We ran r2SCAN+SOC on Mg2YAs2 (magnesium yttrium arsenide) [P-3m1, trigonal] and found that its mean density of states in a window of roughly ±0.2 eV centred on EF is 0.317 states/eV per atom.
When intermetallic Sc6AlSn [P4/mmm, tetragonal] (+3% shear, axes [001] and [100]) is calculated with HSE06 (remark: doubtful: the cells may differ in a second way, such as a distortion that only some of them made, so their differences needn't come from the stated change), the mean density of states in a window of roughly ±0.2 eV centred on EF is 1.178 states/eV per atom, the strain energy Es is 1.830 meV per atom and the shear stress is 1.365 GPa.
When intermetallic Nb6WAl [Pm-3, cubic] is calculated with TASK, the mean density of states in a window of roughly ±0.2 eV centred on EF is 0.699 states/eV per atom.
When intermetallic Ta2CrCo [P4/mmm, tetragonal] is calculated with OFR2, the mean density of states in a window of roughly ±0.2 eV centred on EF is 0.788 states/eV per atom and the ⟨vF⟩ is 3.108 10⁵ m/s.
We ran mTASK on SnTe (tin telluride) [P42/mmc, tetragonal] and found that its mean density of states in a window of roughly ±0.2 eV centred on EF is 0.501 states/eV per atom.
When intermetallic TaMoIr2 [I-4m2, tetragonal] (same cell size and shape as TaFeIr2) is calculated with HSE06, the mean density of states in a window of roughly ±0.2 eV centred on EF is 0.609 states/eV per atom and the ⟨vF⟩ is 4.710 10⁵ m/s.
We ran r2SCAN on intermetallic Re6IrCo [P4/mmm, tetragonal] and found that its mean density of states in a window of roughly ±0.2 eV centred on EF is 0.753 states/eV per atom.
When BaCrS2 [P4/nmm] (+3% biaxial strain in the (001) plane) is calculated with PBEsol, the mean density of states in a window of roughly ±0.2 eV centred on EF is 0.164 states/eV per atom, the degree of spin polarisation around EF is 77.06 %, the largest atomic spin magnetic moment is 3.412 μ_B, the E_MCA (positive: easy axis, negative: easy plane) is 0.048 meV per atom, the magnetocrystalline anisotropy energy density (positive for an easy axis) is 0.320 MJ/m³ and the μ_orb of the most magnetic element is -0.023 μ_B.
When intermetallic YCoAl5 [P4/mmm, tetragonal] (+3% [100] uniaxial strain) is calculated with r2SCAN, the mean density of states in a window of roughly ±0.2 eV centred on EF is 0.264 states/eV per atom, the strain energy Es is 9.099 meV per atom and the stress along the uniaxial loading direction (positive for tension) is 5.719 GPa.
When NiP (nickel phosphide) [Cmcm, orthorhombic] is calculated with HSE06, the mean density of states in a window of roughly ±0.2 eV centred on EF is 0.285 states/eV per atom and the ⟨vF⟩ is 8.481 10⁵ m/s.
We ran r2SCAN on intermetallic NbV5 [Cmmm, orthorhombic] (-1.5% (001) biaxial strain) and found that its mean density of states in a window of roughly ±0.2 eV centred on EF is 1.624 states/eV per atom, its strain energy Es is 5.306 meV per atom and its mean in-plane stress (negative in compression) is -4.004 GPa.
We ran r2SCAN on a free-standing 2D crystal of GeSeTe (-1% in-plane biaxial strain) and found that its mean density of states in a window of roughly ±0.2 eV centred on EF is 0.449 states/eV per atom, its strain energy Es is 2.453 meV per atom and its average in-plane stress (tensile positive) is -0.935 N/m.
When intermetallic Fe3Co [Immm, orthorhombic] is calculated with N12, the mean density of states in a window of roughly ±0.2 eV centred on EF is 0.545 states/eV per atom, the ⟨vF⟩ is 4.279 10⁵ m/s, the degree of spin polarisation around EF is -34.24 % and the largest atomic spin magnetic moment is 2.592 μ_B.
We ran r2SCAN on intermetallic MgV2Rh3 [P4/mmm, tetragonal] (same cell size and shape as MgTi2Rh3) and found that its mean density of states in a window of roughly ±0.2 eV centred on EF is 0.867 states/eV per atom, its degree of spin polarisation around EF is 85.29 %, its largest atomic spin magnetic moment is 1.277 μ_B, its direction-averaged Drude plasma frequency is 3.010 eV, its intraband plasma energy for polarisation parallel to the basal plane is 3.404 eV and its ħω_p,c is 2.000 eV.
We ran EV93 on the (0001) surface of BaMn3As3 [P63/m] (10.2 Å film) (remark: doubtful) and found that its mean density of states in a window of roughly ±0.2 eV centred on EF is 0.704 states/eV per atom, its degree of spin polarisation around EF is 19.48 % and its largest atomic spin magnetic moment is 1.030 μ_B.
We ran PBEsol on intermetallic ZrTiMoCu [F-43m, cubic] and found that its mean density of states in a window of roughly ±0.2 eV centred on EF is 0.773 states/eV per atom, its ⟨vF⟩ is 3.636 10⁵ m/s, its modulus of rigidity (Hill average) is 56.96 GPa, its VRH Young's modulus is 152.5 GPa, its elastic stiffness c11 is 214.3 GPa and its elastic stiffness c12 is 128.8 GPa.